## MgO6P2 [C2/c], Li_i center, Δμ at the growth limit of lowest defect ΔH_f
r²SCAN with HSE06 band edges results
remark: further charges may be stable
formation energy with Fermi level in mid gap: 0.80 eV

## perovskite SrTaO2N [I4/mcm]
DFT (r2SCAN) results
mean Bader basin volume (Sr): 15.6 Å³
mean Bader basin volume (Ta): 9.3 Å³
mean Bader basin volume (O): 12.5 Å³
mean Bader basin volume (N): 14.8 Å³

## BaH2S2 [P-3m1]
r²SCAN+rVV10 shifted to the HSE06 gap results
refractive index at 589 nm (across c): 1.87
refractive index at 589 nm (along c): 1.80

## Al5Sc [Cmmm]
DFT (r2SCAN) results
permittivity at 633 nm (ε1): -17
permittivity at 633 nm (ε2): 42